- AcRhTcO₆ (space group P312, no. 149): DFT-r2SCAN unit cell volume 125.5 Å³, number of atoms in the cell 9
- NaLiCrO₄ (space group I-4, no. 82): DFT-PBEsol unit cell volume (Z = 2) 209.2 Å³, volume per atom 14.94 Å³
- Al2Se3S2 (space group Cm): PET-OMAD-S (machine-learned potential) cell volume V (Z = 2) 310.3 Å³, volume per atom 22.17 Å³
- GeNbCSn (space group P3m1, no. 156): MACE-MPA-0 (machine-learned potential) conventional cell volume 74.05 Å³, number of formula units Z 1
- PuIr₆Si₄ (space group P-6m2, no. 187): DFT-r2SCAN unit-cell volume (Z = 1) 162.4 Å³, volume per atom 14.76 Å³
- RuMo₂Si₆ (space group P-3m1, no. 164): DFT-r2SCAN unit cell volume 137.8 Å³, number of atoms in the cell 9
- RbLuSe2 (space group R-3m): r²SCAN+rVV10 unit cell volume (hexagonal axes) 348.7 Å³, number of formula units Z 3
- Ta₂Zr (space group C2/m, no. 12): DFT-HSE06 unit-cell volume (6 atoms) 119.1 Å³